Simulation summary

ZrMoB3 [Cmcm]; DFT-r2SCAN; unit cell volume (20 atoms) 205.2 Å³
Pt2MnGa [Fm-3m]; DFT-PBEsol; unit cell volume 232.0 Å³; number of formula units Z 4
ordered Mg0.2Zn0.8Se [R3m]; DFT-r2SCAN; unit cell volume (hexagonal axes, 30 atoms) 702.3 Å³
CsAg2I3 [Immm]; WC; unit cell volume (12 atoms) 442.7 Å³
CsCN3 [P-1]; DFT-HSE06; unit cell volume (20 atoms) 458.4 Å³
Sr3ZrHf2O9 [P4/mmm]; MACE-MPA-0 (machine-learned potential); unit cell volume (Z = 1) 215.9 Å³; volume per atom 14.39 Å³
AlGa2N3 [Cm]; SevenNet-l3i5 (machine-learned potential); unit cell volume (24 atoms) 272.6 Å³; volume per atom 11.36 Å³
La2Y3Pt2 [P-1]; PET-OMat-S (machine-learned potential); unit cell volume (Z = 1) 199.4 Å³